{"compound": "Y2Ir2In", "space_group": "Immm", "system": "+3% biaxial strain in the (100) plane, other dimensions held", "method": "r2SCAN meta-GGA", "remark": "without LO-TO splitting", "top optical phonon [cm-1]": 162}
{"compound": "Ba2GaNbO6", "space_group": "Fm-3m", "method": "r2SCAN meta-GGA", "remark": "without LO-TO splitting", "top optical phonon [cm-1]": 769}
{"compound": "potassium orthovanadate (K3VO4)", "space_group": "I-42m, #121", "method": "DFT (PBEsol)", "remark": "without LO-TO splitting", "top optical phonon [cm-1]": 815}
{"compound": "AgInSn2", "space_group": "P4/mmm, #123", "method": "AM05", "remark": "without LO-TO splitting", "top optical phonon [cm-1]": 113}
{"compound": "WAlO4", "space_group": "C2/m", "system": "+3% shear strain between [100] and [010]", "method": "DFT (PBEsol)", "remark": "without LO-TO splitting", "top optical phonon [cm-1]": 874}
{"compound": "AgMg2InSe4", "space_group": "I-42m, #121", "method": "r2SCAN+rVV10", "remark": "without LO-TO splitting", "top optical phonon [cm-1]": 285}
{"compound": "HfSn2O6", "space_group": "Cm, #8", "method": "DFT (PBEsol)", "remark": "without LO-TO splitting", "top optical phonon [cm-1]": 739}
{"compound": "Al2Te3", "space_group": "Cc", "method": "r2SCAN+rVV10", "remark": "without LO-TO splitting", "top optical phonon [cm-1]": 361}
{"compound": "Cs2TlCl3", "space_group": "Immm, #71", "system": "-0.75% equibiaxial strain in (001)", "method": "DFT (PBEsol)", "remark": "without LO-TO splitting", "top optical phonon [cm-1]": 132}
{"compound": "Cu6MgGe", "space_group": "P4/mmm, #123", "method": "PET-OMat-S (machine-learned potential)", "remark": "without LO-TO splitting", "top optical phonon [cm-1]": 293}
{"compound": "Ge2CdBi2", "space_group": "I4/mmm, #139", "method": "PET-OMAD-S (machine-learned potential)", "remark": "without LO-TO splitting", "top optical phonon [cm-1]": 180}
{"compound": "Ba2ScVO6", "space_group": "Fm-3m, #225", "method": "r2SCAN meta-GGA", "remark": "without LO-TO splitting", "top optical phonon [cm-1]": 755}
{"compound": "NbIr3", "space_group": "Pm-3m", "method": "DFT (PBEsol)", "remark": "without LO-TO splitting", "top optical phonon [cm-1]": 174}
{"compound": "NaCdF3", "space_group": "Pm-3m, #221", "method": "DFT (PBEsol)", "remark": "without LO-TO splitting", "top optical phonon [cm-1]": 462}
{"compound": "Sr2PI", "space_group": "P-3m1", "method": "r2SCAN meta-GGA", "remark": "without LO-TO splitting", "top optical phonon [cm-1]": 243}
{"compound": "Ba2I3Br", "space_group": "C2/m, #12", "method": "r2SCAN+rVV10", "remark": "without LO-TO splitting", "top optical phonon [cm-1]": 124}